r2SCAN run on Mn2Ni in Pnma finished: distance to the convex hull = 41 meV atom⁻¹, E_coh per atom = 3.86 eV per atom, density of states at the Fermi energy = 0.38 per eV per atom, bare Sommerfeld coefficient = 2.67 mJ/(mol K²), density ρ = 7.21 g/cm3
r2SCAN+rVV10 run on Ca6P3N in R-3 finished: heat capacity at constant volume (50 K) = 46 J/(mol K), heat capacity at constant volume (100 K) = 127 J/(mol K), heat capacity at constant volume (200 K) = 202 J/(mol K), heat capacity at constant volume (298 K) = 226 J/(mol K), heat capacity at constant volume (600 K) = 243 J/(mol K), heat capacity at constant volume (1000 K) = 247 J/(mol K)
r2SCAN run on Y12Co6Cu in #204 finished: distance to the convex hull = 63 meV atom⁻¹, E_coh per atom = 4.34 eV per atom, density of states at the Fermi energy = 0.71 per eV per atom, bare Sommerfeld coefficient = 31.7 mJ/(mol K²), density ρ = 5.48 g/cm3
PBEsol+DMFT run on Ti3Ru in #225 finished: γel = 24.368 mJ/(mol K²)
PET-OMAD-S (machine-learned potential) run on TaW2Mo in #216 finished: lowest zone-center optical phonon frequency (negative if imaginary) = 165.0 cm-1, αV/3 (300 K) = 5.126 10⁻⁶/K, Gruneisen gamma at 300 K = 1.633, Cp (300 K) = 95.20 J/(mol K), entropy at 298.15 K = 130.44 J/(mol K)
r2SCAN+rVV10 run on CrV2Se2S4 in #7 finished: distance to the convex hull = 119 meV atom⁻¹, E_coh per atom = 4.33 eV per atom, density of states at the Fermi energy = 0.23 per eV per atom, bare Sommerfeld coefficient = 4.86 mJ/(mol K²), density ρ = 4.44 g/cm3
PBEsol+DMFT run on IrNiSn4 (101) in #123, 3.6 Å thin film finished: γel = 12.402 mJ/(mol K²)
r2SCAN run on YScSe2 in #160 finished: distance to the convex hull = 59 meV atom⁻¹, E_coh per atom = 5.17 eV per atom, density of states at the Fermi energy = 0.24 per eV per atom, bare Sommerfeld coefficient = 2.24 mJ/(mol K²), density ρ = 5.41 g/cm3
r2SCAN run on LiTa3O8 in P21/c finished: vibrational entropy at 50 K = 16 J/(mol K), vibrational entropy at 100 K = 55 J/(mol K), vibrational entropy at 200 K = 145 J/(mol K), vibrational entropy at 298 K = 226 J/(mol K), vibrational entropy at 600 K = 402 J/(mol K), vibrational entropy at 1000 K = 547 J/(mol K)
r2SCAN run on Ti3VMo in C2/m finished: distance to the convex hull = 56 meV atom⁻¹, E_coh per atom = 4.87 eV per atom, density of states at the Fermi energy = 1.11 per eV per atom, bare Sommerfeld coefficient = 13.05 mJ/(mol K²), density ρ = 5.99 g/cm3
r2SCAN run on barium arsenate chloride apatite (Ba5(AsO4)3Cl) finished: vibrational entropy at 50 K = 69 J/(mol K), vibrational entropy at 100 K = 200 J/(mol K), vibrational entropy at 200 K = 412 J/(mol K), vibrational entropy at 298 K = 567 J/(mol K), vibrational entropy at 600 K = 884 J/(mol K), vibrational entropy at 1000 K = 1140 J/(mol K)
r2SCAN run on Zr4IrBi2 in I4/mcm finished: distance to the convex hull = 0.0 meV atom⁻¹, E_coh per atom = 5.56 eV per atom, density of states at the Fermi energy = 0.41 per eV per atom, bare Sommerfeld coefficient = 6.86 mJ/(mol K²), density ρ = 9.61 g/cm3, ΔEf with SOC = -0.614 eV per atom